K3SbO3 in P213, at 300 K; r2SCAN meta-GGA; κ_ph 0.75 W/(m·K); lattice thermal conductivity κ_l in the absence of isotopic disorder 0.75 W/(m·K); lattice thermal conductivity κ_L for 100 nm grains 0.69 W/(m·K); lattice thermal diffusivity 0.43 mm²/s; constant-volume heat capacity 1.74 MJ/(m³ K); heat-capacity-weighted anharmonic phonon linewidth as a percentage of frequency 5.1
YMg4In2 in P42/mnm; r2SCAN meta-GGA; unscreened intraband plasma energy 3.73 eV; lowest plasmon frequency 11.64 eV; plasmonic quality factor −ε_1/ε_2 at 633 nm 0.35; solar absorptance at zero transmittance 35 %; daylight transmittance of a 10 nm film 20 %; width of the hyperbolic frequency range 0.00 eV
trigonal PdAuSb2 (palladium gold antimonide) in P-3m1, under 1 GPa pressure; DFT (PBEsol); volume 21.5 A^3/atom
Fe4GaSb12 in Im-3; r2SCAN meta-GGA; position of the highest-frequency peak in the antimony NQR spectrum 70.4 MHz
trigonal In4Ga2As3Sb3 in P3m1, Pb replacing In (site 4 of 4), 1 of 12 replaced; r2SCAN meta-GGA; unit-cell parameter a 4.408 angstrom; length of lattice vector c 21.59 angstrom; ⟨d_NN⟩ (dopant site, 4-fold coordination) 2.836 angstrom; ΔV_atom/V_atom 1.288 %
orthorhombic Ca3In2P4 (calcium indium phosphide) in Pnnm, (100)-oriented surface, terminated by half a plane of Ca over In; r2SCAN meta-GGA; outward displacement of the outermost Ca atoms relative to the slab centre -0.28 angstrom
hexagonal BiTeBr in P63mc; r²SCAN+D3(BJ); volume 35.2 A^3/atom
rhombohedral Rb3SnBr6 (rubidium tin bromide) in R-3; r²SCAN+rVV10; splitting of the top two valence bands 1.30 eV
monoclinic CaCoS2O8 in C2/m, -1% uniaxial strain parallel to [100]; r2SCAN meta-GGA; largest local magnetic moment (spin contribution) 2.728 μ_B; strain energy 0.461 meV/atom; uniaxial stress (+ tensile, − compressive) -0.753 GPa
Cu2MgMn3O8 in P4332; r²SCAN+U; electron DOS effective mass 2.5 mₑ; 300 K effective density of conduction-band states N_C 9.7e+19 per cm³; separation between the lowest conduction band and the next one of the same spin 0.00 eV; ΔE from CBM to opposite-spin CBM 1.32 eV; effective mass of holes 3.2 mₑ; density of states effective mass of holes 3.7 mₑ
tetragonal Y7Pd2Zn intermetallic in P4/mbm; r2SCAN meta-GGA; magnetic moment 0.13 Bohr magnetons per atom
monoclinic ZrCl4 (zirconium chloride) in P2/c, for T = 300 K; r²SCAN+rVV10; third-order force as a percentage of the second-order force for classical thermal displacements 20; percentage contribution of four-phonon processes to the scattering of heat-carrying phonons 20; tunnelling contribution as a percentage of thermal conductivity 17
tetragonal Mg5AgIn2Ga2 intermetallic in P4/mbm; r2SCAN meta-GGA; Ga 4s orbital occupancy per atom 1.5; centre of gravity of the occupied Ga 4s states with respect to the Fermi energy -6.25 eV; Ga 4p orbital occupancy per atom 3.0; centre of gravity of the occupied Ga 4p states with respect to the Fermi energy -2.70 eV
cubic CsMgNbO4 (cesium magnesium niobium oxide) in F-43m; r2SCAN meta-GGA; in-plane strain for the best match to a 4H-SiC(0001) substrate without symmetry breaking 0.4 %; minimum matching area on 4H-SiC(0001) within 2% lattice mismatch 33 Å²; lattice mismatch strain on 4H-SiC(0001) (best simple match that preserves symmetry) 0.4 %; ε_misfit on 4H-SiC(0001) (best simple lattice match) 0.4 %
rhombohedral LiLuS2 (lithium lutetium sulfide) in R-3m; HSE06 hybrid DFT; theoretical E_gap 2.99 eV
trigonal Ba6AuAs (barium gold arsenide) in P-31c; r2SCAN meta-GGA; d_NN(Ba–As) 3.26 angstrom; d_NN(Ba–Au) 3.31 angstrom
orthorhombic Mn2B2Si in Cmmm; DFT (PBEsol); ΔE_f -0.42 eV atom⁻¹
triclinic KIn2TiBr6 (potassium indium titanium bromide) in P-1; r²SCAN+U+rVV10 shifted to the HSE06 gap; n(589 nm) at 31° from the a axis 2.09; refractive index at 589 nm at 7° to the c axis 2.13; refractive index at 589 nm in a direction 28° from the b axis 2.18
FeCoAl2 in Fm-3m, (110) surface, 10.0 Å film; DFT-LDA; magnetic moment 0.22 Bohr magnetons per atom
RbPdH in Cmcm; HSE06 hybrid DFT; theoretical E_gap 1.79 eV
BaSrCu2O4 in Amm2; r2SCAN meta-GGA; spacing between the uppermost valence band and the next one of like spin 0.34 eV
trigonal K2LiMnCl6 (potassium lithium manganese chloride) in P-3m1; r2SCAN meta-GGA; mean local plus induced spin moment per Mn atom 3.99 μ_B
hexagonal Ti4InC3 (titanium indium carbide) in P63/mmc; r2SCAN meta-GGA; Ti 3d orbital occupancy per atom 2.8; centre of gravity of the occupied Ti 3d states with respect to the Fermi energy -2.81 eV; In 5s orbital occupancy per atom 1.2; centre of gravity of the occupied In 5s states with respect to the Fermi energy -5.49 eV; In 5p orbital occupancy per atom 2.3; centre of gravity of the occupied In 5p states with respect to the Fermi energy -2.90 eV
triclinic C6H16O4SSn in P-1, holes; r²SCAN + spin-orbit coupling (remark: The holes are so heavy that they may hop rather than move in bands, which the calculation assumes); highest power factor normalised by the relaxation time at 300 K 4.7 ×10¹⁰ W/(m K² s); highest power factor normalised by the relaxation time at 600 K 5.8 ×10¹⁰ W/(m K² s); highest power factor normalised by the relaxation time at 900 K 5.9 ×10¹⁰ W/(m K² s)